Computed values

With r2SCAN, we obtain for Mg3Si2 (P43212) a nearest-neighbour Si–Si distance of 2.41 Å and a shortest Mg–Si bond length of 2.73 Å. Calculations on La3TlS6 (Cmc21) with r2SCAN+rVV10 yield a shortest Tl–S bond length of 2.49 Å and a shortest La–S bond length of 2.82 Å. Calculations on Ru2Sm5 (C2/c) with r2SCAN yield a shortest Sm–Ru bond length of 2.75 Å. With r2SCAN, we obtain for Ca2Ag2Ge (C2/c) a shortest Ag–Ge bond length of 2.76 Å and a shortest Ca–Ag bond length of 3.06 Å. With r2SCAN+rVV10, we obtain for C10H6Cl2O2 (P212121) a shortest H–O bond length of 0.97 Å, a shortest C–H bond length of 1.08 Å, a shortest C–O bond length of 1.35 Å, a nearest-neighbour C–C distance of 1.37 Å and a shortest C–Cl bond length of 1.73 Å. Calculations on Bi2PtRuZr2 (I-42d) with r2SCAN yield a shortest Ru–Bi bond length of 2.76 Å, a shortest Zr–Ru bond length of 2.78 Å and a shortest Zr–Pt bond length of 2.81 Å. With r2SCAN, we obtain for wilkmanite (trinickel tetraselenide) a shortest Ni–Se bond length of 2.40 Å. With r2SCAN, we obtain for AuPt3B (C2/m) a shortest Pt–B bond length of 2.16 Å and a shortest Pt–Au bond length of 2.80 Å.